Computed values

Within DFT-r2SCAN, Ru₂Sr₃O₉ (R3̄m) is found to have a conventional cell volume (hexagonal axes, Z = 3) of 520.4 Å³. Within DFT-r2SCAN, InYAs (P4/nmm) is found to have a cell volume V (6 atoms) of 147.7 Å³. Within DFT-r2SCAN, AgTiP₂O₈ (C2/m) is found to have a conventional cell volume (24 atoms) of 294.5 Å³. Within PET-OMat-S (machine-learned potential), copper iron tin sulfide (Cu₂FeSnS₄) (Fmm2) is found to have a volume of the unit cell of 638.7 Å³ and a number of atoms in the cell of 32. rhombohedral bismuth(III) telluride (R3̄m) was studied in rev-vdW-DF2, where its unit-cell volume (hexagonal axes) equals 521.5 Å³ and its number of formula units Z equals 3. Within rigid-ion Morse (force field), ordered Si₀.₇₅Ge₀.₂₅O₂ (C2) is found to have a unit cell volume of 347.7 Å³ and a number of atoms in the cell of 24. YAcRb₂Te₄ (P2/m) was studied in TM, where its cell volume (Z = 1) equals 316.3 Å³. GaZn₄Ge (Pmmm) was studied in DFT-r2SCAN, where its unit cell volume equals 95.04 Å³ and its number of atoms in the cell equals 6. In₂GeTe₄ (P3) was studied in r²SCAN+rVV10, where its unit cell volume (Z = 6) equals 1385 Å³. Within PBEsol+U, ordered Cd₀.₅Zn₀.₅O (Cmmm) is found to have a volume of the unit cell of 233.6 Å³, a number of atoms in the cell of 16 and a volume per atom of 14.60 Å³. Within DFT-r2SCAN, Mg₆S₂Se₃Te (Pm) is found to have a volume of the conventional unit cell of 312.2 Å³ and a number of formula units Z of 1. Within r²SCAN+rVV10, Th₃Ba₂As₃S₂ (I4/mmm) is found to have a unit cell volume (Z = 2) of 570.8 Å³. Within DFT-PBEsol, ZnCd₂MgS₄ (P3m1) is found to have a unit cell volume of 182.7 Å³, a number of formula units Z of 1 and a volume per atom of 22.83 Å³. Zr₂N (P4₂/mnm) was studied in DFT-r2SCAN, where its unit cell volume equals 96.84 Å³ and its number of atoms in the cell equals 6. Within MACE-MPA-0 (machine-learned potential), VAsF (Cmmm) (remark: not the ground state) is found to have a cell volume V of 211.5 Å³, a number of atoms in the cell of 12 and a volume per atom of 17.62 Å³. Ba₃Ti₂ReO₁₂B₂ (Ima2) was studied in DFT-r2SCAN, where its unit-cell volume (Z = 4) equals 1039 Å³ and its volume per atom equals 12.99 Å³.